First-principles data

Q: What does r²SCAN with HSE06 band edges give for a F_O center in alpha-magnesium pyrovanadate (site multiplicity 4, Wyckoff letter e, coordinates 0.32 0.63 0.65) (remark: further charges may be stable)?
A: The donor level (+1/0) above E_v is 2.74 eV and the donor level (+1/0) below E_c is 2.05 eV.

Q: What does DD-RSH-CAM give for a Te_In center in indium aluminum telluride (InAlTe3) (space group Cc) (remark: further charges may be stable)?
A: The transition level (−1/−3) above E_v is 1.51 eV and the transition level (−1/−3) below E_c is 0.32 eV.

Task: estimate the HSE06 result for Al vacancy in Al4SbAs3 (space group P-43m) (remark: further charges may be stable).
Answer: transition level (+3/+1) above E_v 0.52 eV, transition level (+3/+1) below E_c 0.83 eV, transition level (+1/−1) above E_v 0.62 eV, transition level (+1/−1) below E_c 0.74 eV, double acceptor level (−1/−2) above E_v 0.95 eV and double acceptor level (−1/−2) below E_c 0.40 eV

Task: estimate the HSE06 result for a H_i center in ScAlCO (space group P63mc).
Answer: transition level (+1/−1) above E_v 1.79 eV and transition level (+1/−1) below E_c 0.38 eV

Q: What does HSE06 give for an O_i center in glassy WO3 (mean of the individual site values) (remark: this method failed its lab check; a learned potential made the glass)?
A: The transition level (0/−2) above E_v is 2.06 eV, the transition level (0/−2) below E_c is 1.71 eV, the transition level (+1/−2) above E_v is 2.06 eV and the transition level (+1/−2) below E_c is 1.71 eV.

Q: What does r2SCAN give for a Mg_i center in glassy SiN1.333 (mean of the individual site values) (remark: the same calculation in HSE06 failed its lab check in oxides; a learned potential made the glass)?
A: The double donor level (+2/+1) above E_v is 1.56 eV, the donor level (+1/0) above E_v is 1.86 eV and the transition level (+2/0) above E_v is 1.71 eV.

Task: estimate the DD-RSH-CAM result for a Sb_Sn center in indium tin oxide (In4Sn3O12) (space group P1) (Wyck. 1a, frac. coords. 0.4 0.69 0.86) (remark: further charges may be stable).
Answer: donor level (+1/0) above E_v 3.76 eV and donor level (+1/0) below E_c 0.00 eV

Task: estimate the DD-RSH-CAM result for Al on Zn's site in Ag2ZnSnTe4 (space group I-4).
Answer: donor level (+1/0) above E_v 1.07 eV and donor level (+1/0) below E_c 0.01 eV

Q: What does r²SCAN with HSE06 band edges give for a V_As center in Be2GeSiAs4 (space group I-4)?
A: The donor level (+1/0) above E_v is 0.30 eV, the donor level (+1/0) below E_c is 0.95 eV, the acceptor level (0/−1) above E_v is 0.89 eV and the acceptor level (0/−1) below E_c is 0.37 eV.

Q: What does r²SCAN with HSE06 band edges give for a Mg_i center in huntite CaMg3(CO3)4 (remark: further charges may be stable)?
A: The double donor level (+2/+1) above E_v is 4.34 eV, the double donor level (+2/+1) below E_c is 2.69 eV, the donor level (+1/0) above E_v is 4.68 eV and the donor level (+1/0) below E_c is 2.36 eV.

Task: estimate the r2SCAN result for the H_i–N_i pair in 2H-aluminum nitride.
Answer: double donor level (+2/+1) above E_v -0.09 eV, donor level (+1/0) above E_v 1.37 eV and transition level (0/−2) above E_v 3.77 eV

Task: estimate the HSE06 result for a N_O center in Ba3As2P4O16 (space group C2/c) (on the 8f position with (x, y, z) = (0.16, 0.43, 0.34)).
Answer: donor level (+1/0) above E_v 1.69 eV, donor level (+1/0) below E_c 4.48 eV, acceptor level (0/−1) above E_v 1.74 eV and acceptor level (0/−1) below E_c 4.42 eV

Q: What does r²SCAN with HSE06 band edges give for a H_i center in zinc zirconium niobium oxide (ZnZrNb2O8) (space group P2)?
A: The donor level (+1/0) above E_v is 4.19 eV, the donor level (+1/0) below E_c is 0.67 eV, the acceptor level (0/−1) above E_v is 4.36 eV and the acceptor level (0/−1) below E_c is 0.50 eV.

Q: What does r2SCAN give for the F_O–V_O pair in polar orthorhombic hafnium oxide (space group Pca21)?
A: The triple donor level (+3/+2) above E_v is 2.85 eV, the double donor level (+2/+1) above E_v is 2.98 eV, the donor level (+1/0) above E_v is 4.22 eV, the acceptor level (0/−1) above E_v is 4.47 eV and the transition level (−1/−3) above E_v is 4.51 eV.

Q: What does HSE06 give for a Sn_Bi center in bismuth tungstate (Bi2WO6) (space group Pca21) (Wyck. 4a, frac. coords. 0.02 0.08 0)?
A: The transition level (+1/−1) above E_v is 2.38 eV and the transition level (+1/−1) below E_c is 0.98 eV.

Q: What does HSE06 give for a P_Si center in MgSi2B12 (space group Pnma) (multiplicity 4, Wyckoff letter c, fractional position 0.42, 0.25, 0.1)?
A: The donor level (+1/0) above E_v is 2.55 eV and the donor level (+1/0) below E_c is 0.09 eV.

Task: estimate the PBE0 result for the N_O–V_O pair in IGZO (InGaZnO4) (space group P2/m) (modeled as an ordered alloy).
Answer: double donor level (+2/+1) above E_v 1.41 eV and transition level (+1/−1) above E_v 3.25 eV

Task: estimate the r²SCAN+rVV10 with HSE06 band edges result for Li on Zn's site in Zn3Te2Se (space group Cc) (site 4a at 0 0.08 0).
Answer: acceptor level (0/−1) above E_v 0.06 eV and acceptor level (0/−1) below E_c 2.17 eV

Task: estimate the DD-RSH-CAM result for a Li_Sr center in strontium nickel fluoride (SrNiF6) (space group R-3m).
Answer: acceptor level (0/−1) above E_v 2.23 eV and acceptor level (0/−1) below E_c 5.12 eV

Q: What does HSE06 give for a H_i center in Bi3SbTe6 (space group R-3m) (remark: further charges may be stable)?
A: The transition level (+1/−1) above E_v is 0.66 eV.

Task: estimate the r²SCAN with HSE06 band edges result for a N_O center in BaAg2MgV2O8 (space group P-3) (6g site at (0.09, 0.33, 0.68)).
Answer: acceptor level (0/−1) above E_v 1.66 eV and acceptor level (0/−1) below E_c 2.76 eV

Task: estimate the HSE06 result for P on S's site in BaPdS2 (space group Cmcm).
Answer: donor level (+1/0) above E_v 0.77 eV, donor level (+1/0) below E_c 0.43 eV, acceptor level (0/−1) above E_v 1.11 eV and acceptor level (0/−1) below E_c 0.09 eV

Task: estimate the r²SCAN+rVV10 with HSE06 band edges result for S vacancy in GeSeS (space group P21/c).
Answer: transition level (+2/0) above E_v 0.30 eV, transition level (+2/0) below E_c 2.31 eV, acceptor level (0/−1) above E_v 1.96 eV, acceptor level (0/−1) below E_c 0.65 eV, double acceptor level (−1/−2) above E_v 2.19 eV and double acceptor level (−1/−2) below E_c 0.42 eV

Q: What does r²SCAN with HSE06 band edges give for interstitial H in MgSc2S4 (space group Fd-3m)?
A: The transition level (+1/−1) above E_v is 2.12 eV and the transition level (+1/−1) below E_c is 0.51 eV.